DFT results

We ran r2SCAN on epsilon1-Cu3Ge (Pmmn) (+3% biaxial strain in the (010) plane, other dimensions held) and found that its lowest Γ-point phonon frequency excluding acoustic modes (imaginary reported as negative) is 86.78 cm⁻¹.